Q: What does r2SCAN+rVV10 give for Rb2BaNpTe4 (P2/m)?
A: The hole mass (along a) is 0.45 m_e and the hole mass (along b) is 3.0 m_e.

Task: estimate the r2SCAN+rVV10 result for RbTlSnCl4 (No. 107).
Answer: hole mass (in the ab plane) 0.14 m_e

Q: What does r2SCAN+rVV10 give for CsInBr3 (P-1)?
A: The hole mass (at 2° from [101]) is 0.86 m_e, the hole mass (at 23° from [10−1]) is 10 m_e and the hole mass (at 11° from the normal to the ac plane) is 23 m_e.

Task: estimate the r2SCAN+rVV10 result for CdHClF2 (No. 11).
Answer: hole mass (along a) 0.77 m_e, hole mass (along b) 2.4 m_e and hole mass (normal to the ab plane) 49 m_e